Computed values

When Sr2Au3Sn4Ge (P-4m2) is calculated with r²SCAN, the spectral width of the hyperbolic regime is 0.00 eV and the mean interband ε″ (800–2500 nm) is 41.
We ran r2SCAN+rVV10 on InSb3 (Amm2) and found that its spectral width of the hyperbolic regime is 0.41 eV and its mean interband ε″ (800–2500 nm) is 52.
We ran r²SCAN on LiCa2Pt4Ge3 (P-4m2) and found that its spectral width of the hyperbolic regime is 0.00 eV and its mean interband ε″ (800–2500 nm) is 33.
We ran r²SCAN on La3GaSn6 (Cmmm) and found that its spectral width of the hyperbolic regime is 0.00 eV and its mean interband ε″ (800–2500 nm) is 46.
We ran r²SCAN on Ag2Ga5 (C2/m) and found that its spectral width of the hyperbolic regime is 0.00 eV and its mean interband ε″ (800–2500 nm) is 63.
We ran r²SCAN on CuAuZn5 (Imma) and found that its spectral width of the hyperbolic regime is 0.00 eV and its mean interband ε″ (800–2500 nm) is 38.
When WPd2Cu (P4/mmm) is calculated with r²SCAN, the spectral width of the hyperbolic regime is 0.00 eV and the mean interband ε″ (800–2500 nm) is 43.
When Zr2Ni9Sb (P4/mmm) is calculated with r²SCAN, the spectral width of the hyperbolic regime is 0.00 eV and the mean interband ε″ (800–2500 nm) is 41.
We ran r²SCAN on LaSc4Ag5 (P4/mmm) and found that its spectral width of the hyperbolic regime is 0.00 eV and its mean interband ε″ (800–2500 nm) is 26.
When SrCa2Ag6 (P6/mmm) is calculated with r²SCAN, the spectral width of the hyperbolic regime is 0.11 eV and the mean interband ε″ (800–2500 nm) is 15.
When Pd12P5 (I4/m) is calculated with r²SCAN, the spectral width of the hyperbolic regime is 0.00 eV and the mean interband ε″ (800–2500 nm) is 30.
We ran r²SCAN on Ca3Cu2Zn3 (Cmcm) and found that its spectral width of the hyperbolic regime is 0.00 eV and its mean interband ε″ (800–2500 nm) is 44.
When YZn3 (Cmcm) is calculated with r²SCAN, the spectral width of the hyperbolic regime is 0.00 eV and the mean interband ε″ (800–2500 nm) is 36.
We ran r²SCAN on AuSn5 (Cmmm) and found that its spectral width of the hyperbolic regime is 0.00 eV and its mean interband ε″ (800–2500 nm) is 75.
We ran r²SCAN on Nb5Mo4Ru (P4/mmm) and found that its spectral width of the hyperbolic regime is 0.00 eV and its mean interband ε″ (800–2500 nm) is 53.
When ScZr9Al2 (P4/mmm) is calculated with r²SCAN, the spectral width of the hyperbolic regime is 0.00 eV and the mean interband ε″ (800–2500 nm) is 56.
We ran r²SCAN on ZnAl14Si (Amm2) and found that its spectral width of the hyperbolic regime is 0.00 eV and its mean interband ε″ (800–2500 nm) is 115.
When MgTa3S6 (P6322) is calculated with r²SCAN, the spectral width of the hyperbolic regime is 0.21 eV and the mean interband ε″ (800–2500 nm) is 0.06.
When Te3Se (P4/mmm) is calculated with r2SCAN+rVV10, the spectral width of the hyperbolic regime is 0.00 eV and the mean interband ε″ (800–2500 nm) is 22.
We ran r²SCAN on Pd6SbTe2 (I4mm) and found that its spectral width of the hyperbolic regime is 0.00 eV and its mean interband ε″ (800–2500 nm) is 40.
When CaLa2GaO (P4/mmm) is calculated with r²SCAN, the spectral width of the hyperbolic regime is 0.00 eV and the mean interband ε″ (800–2500 nm) is 26.
When IrZn2 (P4/mmm) is calculated with r²SCAN, the spectral width of the hyperbolic regime is 0.00 eV and the mean interband ε″ (800–2500 nm) is 19.
We ran r²SCAN on Sc2MgHf (P4/mmm) and found that its spectral width of the hyperbolic regime is 0.00 eV and its mean interband ε″ (800–2500 nm) is 38.
We ran r2SCAN+rVV10 on In4Se3S2 (C2/m) and found that its spectral width of the hyperbolic regime is 0.00 eV and its mean interband ε″ (800–2500 nm) is 10.